1. BiTaO4 (space group C2221): r2SCAN meta-GGA density 6.95 g/cm³, energy above competing phases 189 meV/atom, cohesive energy 5.84 eV/atom [lab value: BiTaO4 (phase not stated): density = 9.149 g/cm³ (from XRD lattice parameters)]
2. SrY2IrPt (space group No. 59): r²SCAN+rVV10 density 7.88 g/cm³, energy above competing phases 66 meV/atom, cohesive energy 5.68 eV/atom, states at Fermi level 0.53 per eV per atom
3. RbSbP2S6 (space group P21): r²SCAN+rVV10 density 3.07 g/cm³, energy above competing phases 7 meV/atom, cohesive energy 3.50 eV/atom
4. RbSrBr3 (space group No. 62): r²SCAN+rVV10 density 3.66 g/cm³, energy above competing phases 27 meV/atom, cohesive energy 3.69 eV/atom
5. TaVO5 (space group No. 63): r2SCAN meta-GGA density 4.44 g/cm³, energy above competing phases -42 meV/atom, cohesive energy 6.67 eV/atom
6. LaRhSn (space group No. 189): r2SCAN meta-GGA density 8.66 g/cm³, cohesive energy 5.15 eV/atom, states at Fermi level 0.83 per eV per atom
7. NaBiP2Se6 (space group No. 4): r2SCAN meta-GGA density 4.86 g/cm³, energy above competing phases 15 meV/atom, cohesive energy 2.97 eV/atom
8. RbTlO (space group C2/m): r²SCAN+rVV10 density 6.82 g/cm³, energy above competing phases -104 meV/atom, cohesive energy 3.12 eV/atom
9. zinc dibromide (ZnBr2) (space group No. 166): r²SCAN+rVV10 density 4.99 g/cm³, energy above competing phases 42 meV/atom, cohesive energy 2.52 eV/atom [lab value: cohesive energy = 162.6 kcal/mol (CdCl2 type); ZnBr2 (orthorhombic): density = 4.22 g/cm³ (295 K)]
10. NbNi2Rh (space group No. 59): r2SCAN meta-GGA density 10.09 g/cm³, energy above competing phases 4 meV/atom, cohesive energy 5.67 eV/atom, states at Fermi level 0.36 per eV per atom
11. defect chalcopyrite cadmium gallium sulfide: r2SCAN meta-GGA density 3.95 g/cm³, energy above competing phases -30 meV/atom, cohesive energy 3.50 eV/atom [lab value: density = 4.03 g/cm³ (defect chalcopyrite)]
12. Al2HfSe4 (space group No. 156): r2SCAN meta-GGA density 4.90 g/cm³, energy above competing phases 12 meV/atom, cohesive energy 4.52 eV/atom
13. Ca2FeZrO6 (space group No. 14): r²SCAN+U density 4.52 g/cm³, states at Fermi level 0.065 per eV per atom
14. hafnium(I) chloride (HfCl) (space group No. 166): r²SCAN+rVV10 density 8.21 g/cm³, energy above competing phases -128 meV/atom, cohesive energy 5.53 eV/atom, states at Fermi level 0.18 per eV per atom
15. Ba5Sb4 (space group No. 64): r²SCAN+rVV10 density 5.32 g/cm³, energy above competing phases -38 meV/atom, cohesive energy 3.79 eV/atom [lab value: Ba5Sb4 (Gd5Si4 type, Pnma): density = 5.37 g/cm³ (X-ray density, X-ray diffraction)]
16. antimony(III) oxide fluoride (SbOF) (space group No. 39): r2SCAN meta-GGA density 4.81 g/cm³, cohesive energy 3.95 eV/atom
17. LiInGeTe4 (space group No. 7): r²SCAN+rVV10 density 5.06 g/cm³, energy above competing phases 34 meV/atom, cohesive energy 3.03 eV/atom
18. LaCeSi2 (space group No. 26): r2SCAN meta-GGA density 5.52 g/cm³, energy above competing phases 11 meV/atom, cohesive energy 5.08 eV/atom, states at Fermi level 0.84 per eV per atom
19. CeFeSi2 (space group Cmcm): DFT (PBE) density 6.19 g/cm³, energy above competing phases 14 meV/atom, cohesive energy 5.29 eV/atom, states at Fermi level 1.02 per eV per atom
20. Cu3Fe5S8 (space group No. 26): r2SCAN meta-GGA density 4.12 g/cm³, energy above competing phases 2 meV/atom, cohesive energy 4.22 eV/atom
21. FeTiBr4 (space group No. 10): r²SCAN+U density 4.19 g/cm³, energy above competing phases 13 meV/atom
22. H22Si12C4O21 (space group No. 146): r²SCAN+rVV10 density 1.31 g/cm³, energy above competing phases 35 meV/atom, cohesive energy 5.07 eV/atom
23. Heusler ScCu2Ga: r2SCAN meta-GGA density 6.97 g/cm³, cohesive energy 4.06 eV/atom, states at Fermi level 0.32 per eV per atom
24. GaAlN2 (space group No. 166): DFT (PBEsol) density 5.849 g/cm³, mean distance to the nearest neighbour 2.055 Å, lattice constant a 2.925 Å, lattice constant c 14.33 Å, mean distance from the Ga site to its 6 nearest neighbours 2.098 Å
25. α-zinc pyrovanadate: r²SCAN+rVV10 density 4.05 g/cm³, energy above competing phases 1 meV/atom, cohesive energy 5.28 eV/atom
26. Ba2TaSbO6 (space group No. 146): r2SCAN meta-GGA density 6.91 g/cm³, energy above competing phases 110 meV/atom, cohesive energy 5.90 eV/atom
27. Ti2NiBeGe2 (space group No. 115): r²SCAN+rVV10 density 6.34 g/cm³, energy above competing phases 27 meV/atom, cohesive energy 5.06 eV/atom, states at Fermi level 0.47 per eV per atom
28. Pt8Ga3Ge (space group No. 6): r2SCAN meta-GGA density 16.98 g/cm³, energy above competing phases 28 meV/atom, cohesive energy 5.34 eV/atom, states at Fermi level 0.316 per eV per atom
29. ZrTaB8 (space group No. 38): r2SCAN meta-GGA density 6.98 g/cm³, cohesive energy 6.72 eV/atom, states at Fermi level 0.22 per eV per atom
30. LiThTeF3 (space group No. 187): r2SCAN meta-GGA density 6.49 g/cm³, energy above competing phases 183 meV/atom, cohesive energy 5.16 eV/atom
31. rubidium tetrafluoroaluminate (RbAlF4) (space group No. 127): r2SCAN meta-GGA density 3.81 g/cm³, energy above competing phases -19 meV/atom, cohesive energy 4.96 eV/atom
32. Hg2Nb2O6Se (space group C2): r2SCAN meta-GGA density 7.76 g/cm³, energy above competing phases 54 meV/atom, cohesive energy 4.97 eV/atom